NiCdO4 in Amm2
functional: LDA
unit-cell volume (Z = 2): 121.3 Å³

Zr2Zn3Ge in Pmm2
functional: HSE06
unit-cell volume: 102.7 Å³
number of atoms in the cell: 6

cubic Li3Bi in Fm-3m
functional: r2SCAN
unit-cell volume: 301.1 Å³
number of formula units Z: 4

CuHg(SeO3)2 in P21/c
functional: r2SCAN+U
unit-cell volume: 592.4 Å³
number of formula units Z: 4

HfAgZn in P-62m
functional: r2SCAN
unit-cell volume (9 atoms): 157.2 Å³

Ce5YN6 in C2/m
functional: r2SCAN
unit-cell volume (Z = 2): 385.9 Å³

PdNiAl4 in P4/mmm
functional: PBE
unit-cell volume: 99.14 Å³
number of atoms in the cell: 6

W4MoN5 in P-6m2
functional: LAK
unit-cell volume: 103.6 Å³
number of formula units Z: 1